## thortveitite-type Mn2P2O7 (space group C2/m)
r2SCAN results
remark: in its own antiferromagnetic order
net moment: 0.00 μB per atom

## MnBeSe₂ (space group P-4m2), uud spin arrangement
EV93 results
theoretical band gap: 1.28 eV

## Rb₄Au₂O (space group C2/m), (010) surface, 8.7 Å thick film
PBEsol results
theoretical band gap: 1.04 eV

## Dy₃NiGaS₇ (space group P6₃)
r2SCAN results
mean on site force constant (Dy): 121 N/m
mean on site force constant (Ni): 89 N/m
mean on site force constant (Ga): 203 N/m
mean on site force constant (S): 126 N/m

## SrSiV₂O₈ (space group P-3), neutral interstitial copper atom (Cuᵢ), 36-atom simulation cell
r2SCAN+D3(BJ) results
remark: doubtful: the result may have an error that comes from the set-up or the analysis
largest spin moment on one atom: 0.239 μB

## La₆Rh₂IrPt (space group R3)
r2SCAN results
theoretical band gap with spin-orbit coupling: 0.00 eV

## SrCrCoP₂ (space group I-4m2)
r2SCAN results
bulk modulus: 68 GPa

## Hf₃NbC₂Si₂ (space group P3m1), (11-20) surface, 6.4 Å thick film
PBEsol results
surface energy: 2.47 J/m²

## NaCl-type AmSb
r2SCAN+rVV10 results
reflectance (450 nm): 30 %
reflectance (550 nm): 30 %
reflectance (633 nm): 30 %
reflectance (650 nm): 30 %

## V₂Cu₃Ni₃ (space group Pmmm)
GAM results
density of states within about 0.2 eV of the Fermi level: 1.268 states/eV per atom
spin polarisation near the Fermi level: 89.03 %
largest spin moment on one atom: 1.765 μB

## chalcopyrite ZnSiAs₂ (space group I-42d), silicon interstitial (Siᵢ)
r2SCAN with HSE06 band edges results
emission width at 300 K (hole capture at charge +1): 0.25 eV

## Sc3PdN (space group I4/mcm)
r2SCAN results
energy of formation: -1.26 eV per atom

## Tl2Ga2AlAs5 (space group R3m), on the lattice of Tl2Ga2AlSb5
AM05 results
density of states within about 0.2 eV of the Fermi level: 0.090 states/eV per atom

## La₁₂Y₃In (space group P4/mmm)
r2SCAN results
volume: 36.5 Å³ per atom

## Pd₁₄SnSb (space group P4/mmm)
r2SCAN results
field gradient Vzz (Sn): -3.63 ×10²¹ V/m²
field gradient's asymmetry (Sn): 0.00
field gradient Vzz (Sb): -4.72 ×10²¹ V/m²
field gradient's asymmetry (Sb): 0.00
quadrupole coupling size (Sb): 62.0 MHz
highest NQR line (Sb): 18.6 MHz

## HfAu4 (space group Pnma)
HSE06 results
theoretical band gap: 0.00 eV